When B₄NbY (P6/mmm) is calculated with r2SCAN+rVV10, the volume of the unit cell is 62.22 Å³, the number of atoms in the cell is 6 and the volume per atom is 10.37 Å³.
When Ge₄Ta₃Y₂ (P2₁/c) is calculated with r2SCAN, the volume of the unit cell is 335.0 Å³ and the number of formula units Z is 2.
When rutile NbO₂ is calculated with PET-OMAD-S (machine-learned potential), the volume of the unit cell is 70.02 Å³, the number of atoms in the cell is 6 and the volume per atom is 11.67 Å³.
We ran r2SCAN+D3(BJ) on C10H5F5Fe (P21/m) and found that its volume of the unit cell is 442.7 Å³ and its number of formula units Z is 2.
We ran HSE06 on LiNaO₂Zn (P3m1) and found that its volume of the unit cell (5 atoms) is 54.33 Å³.
When K₃S₆Sc₂Tl (P3̄m1) is calculated with HSE06, the volume of the unit cell is 285.0 Å³ and the number of atoms in the cell is 12.
When Ba2La3Pt3 (P63/mcm) is calculated with r2SCAN+rVV10, the volume of the unit cell (16 atoms) is 470.9 Å³ and the volume per atom is 29.43 Å³.
When Ni₃Te₄ (R3̄m) is calculated with r2SCAN, the volume of the unit cell (hexagonal axes, Z = 3) is 433.0 Å³ and the volume per atom is 20.62 Å³.
When B₂Mn₄Zr (Cmmm) is calculated with r2SCAN, the volume of the unit cell (14 atoms) is 163.0 Å³.
We ran r2SCAN on InNTi₂ (P6₃/mmc) and found that its volume of the unit cell (8 atoms) is 114.4 Å³ and its volume per atom is 14.30 Å³.
When DyHS (P63/mmc) is calculated with r2SCAN+rVV10, the volume of the unit cell (6 atoms) is 89.10 Å³ and the volume per atom is 14.85 Å³.
When LiMnWCl6 (R3) is calculated with r2SCAN+U, the volume of the unit cell (hexagonal axes, Z = 3) is 635.9 Å³ and the volume per atom is 23.55 Å³.